First-principles data

Zr2CoGa [P21/m]
functional: DFT (PBEsol)
unit cell volume (Z = 2): 139.7 Å³
volume per atom: 17.47 Å³

D03 Mn3Ge
functional: AM05
remark: doubtful
unit cell volume: 182.1 Å³
number of atoms in the cell: 16

HfAu4Si [#65]
functional: DFT (r2SCAN)
volume of the conventional unit cell: 213.4 Å³
number of atoms in the cell: 12

CO2 [P42/mnm]
functional: DFT-LDA
volume of the conventional unit cell (Z = 2): 68.21 Å³